Computed values

Calculations on a-Fe-Co-Nb-Si (37 at.% Co, 12 at.% Nb and 7 at.% Si, balance Fe) with r2SCAN meta-GGA (remark: a learned potential made the glass; some cells are partly ordered) yield a specific heat capacity in the harmonic approximation at 500 K of 0.406 J g⁻¹ K⁻¹ and a specific heat capacity in the harmonic approximation at 600 K of 0.410 J g⁻¹ K⁻¹.

With r²SCAN+U, we obtain for magnetoplumbite-type lanthanum hexaferrite an E_above_hull of 24 meV per atom and a ρ of 5.35 g cm⁻³.

With r2SCAN meta-GGA, we obtain for Ga$_3$PtSc$_2$ [P3m1] a CIELAB lightness of 79, a CIE 1976 a* coordinate of -3, a CIELAB b* of 0.00 and a CIELAB chroma C* of 4.

Calculations on O$_4$SiSn [Pc] with LAK yield a conduction-band effective mass of 0.58 m0.